## In3Al2Sb2As3 (Imm2), +3% biaxial strain in the (010) plane, other dimensions held
HSE06 results
theoretical Eg (direct): 0.372 eV

## C11H15CuCl2N2O2 (P1)
mTASK results
remark: doubtful
directionally averaged hole effective mass (harmonic mean): 3.958 m_e

## Co_Ni at the NiGe(101)/Ge(111) interface, 1.79×10¹⁴ atoms/cm²
r2SCAN results
remark: an idealized interface; this method failed its lab check
E(solute at interface) − E(solute in bulk NiGe): -0.16 eV
ΔΦBn (doped − undoped): 0.01 eV

## AlLaN2 (P3121)
r2SCAN results
enthalpy of formation: -1.6 eV atom⁻¹

## Cu2GdMnNi2 (Cmmm), (110) face
r2SCAN results
surface energy γ: 1.6 J/m^2

## C11H8ClN3O (P-1)
HSE06 results
theoretical band gap: 3.2 eV

## orthorhombic Ru5Si3(110) on top of cubic ScAuSn(110)
r2SCAN+rVV10 results
remark: this method failed a lab check: work of separation
work of separation: 3.18 J/m^2

## AsN2U2 (P-3m1)
r2SCAN results
ε2 at 0.5 eV excluding the intraband (Drude) term: 34
ε2 at 0.75 eV excluding the intraband (Drude) term: 16
ε2 at 1 eV excluding the intraband (Drude) term: 11
ε2 at 1.25 eV excluding the intraband (Drude) term: 6.9
ε2 at 1.5 eV excluding the intraband (Drude) term: 7.4
ε2 at 2 eV excluding the intraband (Drude) term: 16

## ordered Ga0.5In0.5Sb0.5As0.5 (Pmm2)
r2SCAN results
reflectance at 589 nm: 39.33 %
refractive index at 589 nm: 3.873
imaginary refractive index (589 nm): 1.337
refractive index at 193 nm: 0.959
imaginary refractive index (193 nm): 2.352

## Ag2Cs3F9 (P-3m1)
r2SCAN shifted to the HSE06 gap results
ordinary refractive index at 589 nm: 2.24
index of refraction for c-polarized light (589 nm): 2.14

## GaMgN3Zn2 (R3m)
HSE06 results
theoretical Eg (direct): 1.33 eV

## LiTa3O8 (C2/c), Ta on Li's site
r2SCAN with HSE06 band edges results
remark: further charges may be stable
number of unpaired electrons in the +4 charge state: 0.00
number of unpaired electrons in the +3 charge state: 1
number of unpaired electrons in the +2 charge state: 0.00

## rhombohedral PdCoO2(0001) on top of cubic LaPt2(111)
r2SCAN+rVV10 results
work of separation: 4.71 J/m^2
shortest nearest-neighbour distance across the interface: 2.15 angstrom
work function of PdCoO2 minus that of LaPt2: 4.46 eV

## In2S5 (Cc)
HSE06 results
theoretical band gap: 1.9 eV

## Cs3F6Ir (C2/m)
r2SCAN shifted to the HSE06 gap results
refractive index in the long-wavelength limit: 1.56
high-frequency dielectric constant: 2.43
refractive index at 589 nm: 1.57
long-wavelength birefringence: 0.004
Δn at 589 nm: 0.004
νd: 71

## F6NiSr (R-3m), external pressure of 8 GPa
HSE06+BSE results
spectral position of the lowest-energy bright exciton: 3.019 eV

## GeMo (P4/nmm)
HSE06 results
DOS within ~0.2 eV of EF: 0.201 states/eV per atom
mean carrier speed at the Fermi energy: 5.268 10⁵ m/s

## Mn3N8Sr8 (C2/m)
r2SCAN results
μ_0M_s: 0.032 T
spin polarization at the Fermi level: -91 %

## LaLi2Se4Y (P2/m)
r2SCAN results
E_hull: 26 meV atom⁻¹
cohesive energy: 4.62 eV atom⁻¹
mass per unit volume: 4.69 g/cm³

## EuH2O7P2 (C2/c)
r2SCAN results
electron effective mass at 8° from the a axis: 0.51 m_e
electron effective mass at 8° from c*: 0.52 m_e
effective mass of electrons along the crystallographic b axis: 0.55 m_e

## AlCuHfS4 (Imma), hole carriers
r2SCAN with spin–orbit coupling results
remark: The undoped crystal's own electrons and holes change the coefficient by 10 μV/K or more up to 10¹⁹ per cm³ at 600 K and up to 10²⁰ at 900 K, and the second set's often at heavier doping and lower temperature too. Those values, of which some even have their sign reversed, hang on the gap, and on giving electrons and holes the same relaxation time. r2SCAN usually makes a gap too narrow. HSE06 gives these bands a gap of 1.08 eV
thermoelectric power at 900 K and a carrier density of 1e+18 cm⁻³: -58 μV K⁻¹
thermoelectric power at 900 K and a carrier density of 1e+19 cm⁻³: 125 μV K⁻¹
thermoelectric power at 900 K and a carrier density of 1e+20 cm⁻³: 310 μV K⁻¹
thermoelectric power at 900 K and a carrier density of 1e+21 cm⁻³: 138 μV K⁻¹

## Sc8Ni2In (C2/m)
r2SCAN results
Ni local moment: 0.08 μB
In local moment: -0.04 μB

## Al5Pd4Rh (P4/mmm)
r2SCAN results
G: 57.4 GPa
E: 155 GPa
Poisson's ratio σ: 0.36
mass per unit volume: 7.87 g/cm³
B: 179 GPa
universal anisotropy factor AU: 2.5

## NiPW (P-62m), -3.6% axial strain in the [0001] direction
MACE-MPA-0 (machine-learned potential) results
E_strained − E_unstrained: 6.306 meV atom⁻¹
uniaxial tensile stress (negative in compression): -4.498 GPa